We ran r2SCAN meta-GGA on monoclinic FrAl5S8 (#12) and found that its electron m* at 16° relative to the a–b plane normal is 0.52 m_0, its electron effective mass along [010] is 0.61 m_0 and its effective electron mass at 16° to the a direction is 0.85 m_0.

We ran r2SCAN meta-GGA on rhombohedral Li2CaCdCl6 (#146) and found that its ab-plane effective electron mass is 0.74 m_0 and its electron effective mass along the c axis is 0.73 m_0.

When C12H14O2 (P-1) is calculated with r2SCAN+rVV10, the electron effective mass at 19° from [110] is 1.5 m_0 and the electron effective mass at 2° from [1−10] is 11 m_0.

We ran r2SCAN+rVV10 on Rb4Tb3BiS8 (R-3m) and found that its ab-plane effective electron mass is 0.61 m_0 and its electron effective mass along the c axis is 0.73 m_0.

We ran r2SCAN meta-GGA on wollastonite (CaSiO3) (#2) and found that its electron effective mass along [010] is 0.49 m_0, its effective electron mass at 8° to the a direction is 0.50 m_0 and its electron m* at 8° relative to the a–b plane normal is 0.53 m_0.

When trigonal Rb3MgCd2Br9 (#164) is calculated with r2SCAN+rVV10, the ab-plane effective electron mass is 0.24 m_0 and the electron effective mass along the c axis is 0.25 m_0.

When trigonal NaTlCdCl6 (#163) is calculated with r2SCAN+rVV10, the ab-plane effective electron mass is 0.88 m_0 and the electron effective mass along the c axis is 0.93 m_0.

We ran r2SCAN meta-GGA on monoclinic Y2CrO6 (#15) and found that its electron effective mass along [010] is 4.0 m_0, its electron effective mass at 13° from the c axis is 5.3 m_0 and its electron effective mass at 13° from the normal to the bc plane is 32 m_0.